DFT results

crystal  space group  system  functional  remark  formation energy for E_F in the middle of the band gap [eV]
CdGeN2  I-42d  Er on Cd's site, in equilibrium with the phases into which the crystal would decompose  r²SCAN with HSE06 band edges  -  -0.61
NbSeCl3  #13  hydrogen interstitial (H(i)), under the most favorable growth conditions for the defect  r²SCAN+rVV10 with HSE06 band edges  -  1.74
ordered Ga0.25Al1.75O3  #148  aluminum interstitial (Al(i)), under the most favorable growth conditions for the defect  r²SCAN with HSE06 band edges  -  4.70
nowackiite (Cu6Zn3As4S12)  -  copper-on-zinc antisite defect (Cu(Zn)), under the most favorable growth conditions for the defect  r²SCAN with HSE06 band edges  further charges may be stable  -0.53
W2MoSe2S4  #187  sulfur-on-selenium antisite defect (S(Se)), under the most favorable growth conditions for the defect  r²SCAN+rVV10 with HSE06 band edges  Its formation energy is below zero at every Fermi level, so either the crystal takes up this defect in bulk, or a competing phase that would limit it isn't listed  -0.11
KTbS2  R-3m  Tb on K's site, in the growth that favours it most  r²SCAN+rVV10 with HSE06 band edges  further charges may be stable  -1.08
MgCdSn2As4  I-4  Mg on Sn's site, site 2b at 0 0 0.5, in the growth that favours it most  r²SCAN+rVV10 with HSE06 band edges  further charges may be stable  1.55
CuInSiS4  #82  nickel at the copper position (Ni(Cu)), under the most favorable growth conditions for the defect  r²SCAN with HSE06 band edges  -  0.49
Rb2S2  P-62m  Rb vacancy, site 3g at 0.64 0 0.5, in the growth that favours it most  r²SCAN+rVV10 with HSE06 band edges  further charges may be stable  0.68
Sr3Si2As4  #15  nitrogen at the arsenic position (N(As)), at (0.25, 0.2, 0.28), Wyckoff 8f, defect E_form minimized over allowed chemical potentials  r²SCAN+rVV10 with HSE06 band edges  -  1.82
Cu2CdGeSe2S2  Fmm2  Li on Cd's site, in the growth that favours it most  r²SCAN with HSE06 band edges  -  0.10
BeCdSn2As4  #82  missing tin atom (v(Sn)), 2b (0 0 0.5), allowed μ_i giving the lowest defect E_form  r²SCAN+rVV10 with HSE06 band edges  further charges may be stable  1.55
loellingite FeAs2  -  missing arsenic atom (v(As)), under the most favorable growth conditions for the defect  r²SCAN with HSE06 band edges  further charges may be stable  2.57
ordered Mg0.5Cd0.5SiP2  #82  dysprosium at the cadmium position (Dy(Cd)), under the most favorable growth conditions for the defect  r²SCAN with HSE06 band edges  -  1.41
BaGe2As2  #105  carbon at the arsenic position (C(As)), under the most favorable growth conditions for the defect  r²SCAN+rVV10 with HSE06 band edges  -  2.68
Ba2Al2O5  Imma  Cr on Al's site, site 4e at 0 0.25 0.07, in the growth that favours it most  r²SCAN with HSE06 band edges  The perfect crystal gains by a distortion that a defect or a carrier set off in another calculation, so it is probably unstable at 0 K, and these numbers are for the undistorted form  0.65
SrO2  Pnma  F on O's site, site 4c at 0.37 0.25 0.57, in equilibrium with the phases into which the crystal would decompose  r²SCAN with HSE06 band edges  further charges may be stable  0.24